According to r2SCAN+U+rVV10, CdCl8CsFe2 (space group P-1) has a N_V (300 K) of 4.6e+20 cm^-3, an energy separation to the next valence band of the same spin of 0.00 eV and an energy distance to the opposite-spin VBM of 1.06 eV.

At the r2SCAN+U level, dorallcharite (Fe3H6O14S2Tl) shows a N_V (300 K) of 2.6e+19 cm^-3, an energy separation to the next valence band of the same spin of 0.69 eV and an energy distance to the opposite-spin VBM of 0.09 eV.

At the r²SCAN level, IrLi4O6Tc (space group C2) shows a N_V (300 K) of 2.9e+20 cm^-3, an energy separation to the next valence band of the same spin of 0.26 eV and an energy distance to the opposite-spin VBM of 0.32 eV.

According to r2SCAN+U, Sr3Ni2O6 (space group R-3c) has a N_V (300 K) of 4.8e+20 cm^-3, an energy separation to the next valence band of the same spin of 0.00 eV and an energy distance to the opposite-spin VBM of 0.06 eV.

According to r2SCAN+U+rVV10, Cl6Cs2LiTi (space group Immm) has a N_V (300 K) of 9.5e+19 cm^-3, an energy separation to the next valence band of the same spin of 1.57 eV and an energy distance to the opposite-spin VBM of 1.56 eV.

At the r2SCAN+U level, AlCrF5 (space group Immm) shows a N_V (300 K) of 7.2e+20 cm^-3 and an energy separation to the next valence band of the same spin of 1.08 eV.

According to r2SCAN+U, CrLaO6Ti (space group P-31c) has a N_V (300 K) of 3.3e+20 cm^-3, an energy separation to the next valence band of the same spin of 0.00 eV and an energy distance to the opposite-spin VBM of 0.70 eV.

At the r²SCAN level, CsF6Re (space group R-3) shows a N_V (300 K) of 3.1e+21 cm^-3 and an energy separation to the next valence band of the same spin of 0.00 eV.

According to r2SCAN+U+rVV10, Br8K3NiRb3 (space group R-3m) has a N_V (300 K) of 8.1e+20 cm^-3, an energy separation to the next valence band of the same spin of 0.00 eV and an energy distance to the opposite-spin VBM of 0.12 eV.

According to r2SCAN+rVV10, Na2S8U3 (space group C2/m) has a N_V (300 K) of 1.6e+20 cm^-3, an energy separation to the next valence band of the same spin of 0.46 eV and an energy distance to the opposite-spin VBM of 0.86 eV.

According to r2SCAN+U, BiNiO6Sr2 (space group I4/m) has a N_V (300 K) of 1.4e+19 cm^-3, an energy separation to the next valence band of the same spin of 0.55 eV and an energy distance to the opposite-spin VBM of 0.64 eV.

According to r2SCAN+U, GeMnO6Sn (space group P42nm) has a N_V (300 K) of 2.4e+19 cm^-3, an energy separation to the next valence band of the same spin of 0.39 eV and an energy distance to the opposite-spin VBM of 0.11 eV.

At the r2SCAN+rVV10 level, C8H8CuN10O4 (space group P21/c) shows a N_V (300 K) of 1.5e+21 cm^-3, an energy separation to the next valence band of the same spin of 0.00 eV and an energy distance to the opposite-spin VBM of 0.01 eV.

At the r2SCAN+rVV10 level, Eu2IBr3 (space group P63mc) shows a N_V (300 K) of 2.2e+21 cm^-3 and an energy separation to the next valence band of the same spin of 0.00 eV.

According to r2SCAN+U, Al2O7V2 (space group C2/c) has a N_V (300 K) of 1e+20 cm^-3, an energy separation to the next valence band of the same spin of 0.00 eV and an energy distance to the opposite-spin VBM of 2.43 eV.

According to r2SCAN+rVV10, Np2Rb3Se6U (space group C2/m) has a N_V (300 K) of 5.9e+19 cm^-3, an energy separation to the next valence band of the same spin of 0.04 eV and an energy distance to the opposite-spin VBM of 2.23 eV.